Crystal; Space group; Theory; Remark; Result
Ba3Au2Bi4; C2/m; r²SCAN+rVV10; -; "energy above hull 93 meV/atom; cohesive energy 3.51 eV/atom; states at Fermi level 0.35 per eV per atom; unenhanced Sommerfeld coefficient 7.47 mJ/(mol K²); density 8.72 g/cm³; formation energy with spin-orbit coupling -0.777 eV/atom"
TmCo2Si2; I4/mmm; r2SCAN meta-GGA; -; "energy above hull 0.0 meV/atom; states at Fermi level 0.40 per eV per atom; unenhanced Sommerfeld coefficient 4.70 mJ/(mol K²); density 8.11 g/cm³"
DyNiSn; Pnma; r2SCAN meta-GGA; 4f levels left out; "energy above hull 0.0 meV/atom; states at Fermi level 0.53 per eV per atom; unenhanced Sommerfeld coefficient 3.78 mJ/(mol K²); density 9.37 g/cm³; formation energy with spin-orbit coupling -0.712 eV/atom"
CaRh2Sn2; P4/nmm; r2SCAN meta-GGA; -; "energy above hull 0.0 meV/atom; cohesive energy 4.56 eV/atom; states at Fermi level 0.48 per eV per atom; unenhanced Sommerfeld coefficient 5.65 mJ/(mol K²); density 7.54 g/cm³; formation energy with spin-orbit coupling -0.655 eV/atom"
YRuAl; Pnma; r2SCAN meta-GGA; -; "energy above hull 18 meV/atom; cohesive energy 5.26 eV/atom; states at Fermi level 0.47 per eV per atom; unenhanced Sommerfeld coefficient 3.36 mJ/(mol K²); density 6.37 g/cm³"
TaPd6Ga; P4/mmm; r2SCAN meta-GGA; -; "energy above hull 0.0 meV/atom; cohesive energy 4.95 eV/atom; states at Fermi level 0.14 per eV per atom; unenhanced Sommerfeld coefficient 2.56 mJ/(mol K²); density 12.36 g/cm³; formation energy with spin-orbit coupling -0.521 eV/atom"
Ca2LaPt2; P21/m; r2SCAN meta-GGA; -; "energy above hull 72 meV/atom; cohesive energy 4.82 eV/atom; states at Fermi level 0.44 per eV per atom; unenhanced Sommerfeld coefficient 5.25 mJ/(mol K²); density 7.28 g/cm³; formation energy with spin-orbit coupling -0.890 eV/atom"
Nb3CuN; Cmcm; r2SCAN meta-GGA; -; "energy above hull 69 meV/atom; cohesive energy 6.18 eV/atom; states at Fermi level 0.65 per eV per atom; unenhanced Sommerfeld coefficient 7.65 mJ/(mol K²); density 8.38 g/cm³"
La4SnTe2S; Imma; r²SCAN+rVV10; -; "energy above hull 49 meV/atom; cohesive energy 5.33 eV/atom; states at Fermi level 0.45 per eV per atom; unenhanced Sommerfeld coefficient 8.48 mJ/(mol K²); density 6.21 g/cm³; formation energy with spin-orbit coupling -1.770 eV/atom"
Sr3Sc2ZrAs6; C2/m; r²SCAN+rVV10; -; "energy above hull 89 meV/atom; cohesive energy 4.56 eV/atom; states at Fermi level 0.41 per eV per atom; unenhanced Sommerfeld coefficient 11.8 mJ/(mol K²); density 4.95 g/cm³"
TiP-type ZrAs; P63/mmc; r2SCAN meta-GGA; -; "energy above hull 0.0 meV/atom; cohesive energy 5.61 eV/atom; states at Fermi level 0.34 per eV per atom; unenhanced Sommerfeld coefficient 1.60 mJ/(mol K²); density 6.73 g/cm³"
SrNiPdP2; I-4m2; r2SCAN meta-GGA; -; "energy above hull 81 meV/atom; cohesive energy 4.29 eV/atom; states at Fermi level 0.42 per eV per atom; unenhanced Sommerfeld coefficient 5.00 mJ/(mol K²); density 6.33 g/cm³"
Ca5PtAg4; P4/mmm; r2SCAN meta-GGA; -; "energy above hull 36 meV/atom; cohesive energy 3.18 eV/atom; states at Fermi level 0.63 per eV per atom; unenhanced Sommerfeld coefficient 14.8 mJ/(mol K²); density 5.72 g/cm³; formation energy with spin-orbit coupling -0.406 eV/atom"
LaAu4Ge; Cmcm; r2SCAN meta-GGA; -; "energy above hull 96 meV/atom; cohesive energy 4.04 eV/atom; states at Fermi level 0.31 per eV per atom; unenhanced Sommerfeld coefficient 4.44 mJ/(mol K²); density 13.36 g/cm³; formation energy with spin-orbit coupling -0.463 eV/atom"
CrRh6Ir2; C2/m; r2SCAN meta-GGA; -; "energy above hull 30 meV/atom; cohesive energy 5.66 eV/atom; states at Fermi level 1.08 per eV per atom; unenhanced Sommerfeld coefficient 22.86 mJ/(mol K²); density 14.16 g/cm³; formation energy with spin-orbit coupling -0.071 eV/atom"
Li9SrCd3; C2/m; r2SCAN meta-GGA; -; "energy above hull 11 meV/atom; cohesive energy 1.63 eV/atom; states at Fermi level 0.38 per eV per atom; unenhanced Sommerfeld coefficient 11.7 mJ/(mol K²); density 2.81 g/cm³"